Simulation summary

[SevenNet-l3i5 (machine-learned potential)] SrMn4O8 (R-3m): unit-cell volume (hexagonal axes) = 564.7 Å³, number of formula units Z = 3
[HSEsol] Mg₃In₂O₆ (R3m, no. 160): cell volume (hexagonal axes, Z = 3) = 410.9 Å³
[r2SCAN meta-GGA] La₄Co₂Zn₂Cd (P2/m, no. 10): cell volume V = 216.5 Å³, number of atoms in the cell = 9
[r2SCAN meta-GGA] Ti2Pt3Zn (C2/m): unit-cell volume = 358.2 Å³, number of formula units Z = 4